DFT results

When NbSn2 deposited on SiGe(110) is calculated with r2SCAN meta-GGA, the interface energy is 0.89 J/m².
When Ta deposited on CdSe(10-10) is calculated with r2SCAN meta-GGA, the interface energy is 0.29 J/m².
When Nb3Sn deposited on Si(001) is calculated with r2SCAN meta-GGA, the interface energy is 0.49 J/m².
We ran r2SCAN meta-GGA on La deposited on GaSb(110) and found that its interface energy is -3.61 J/m².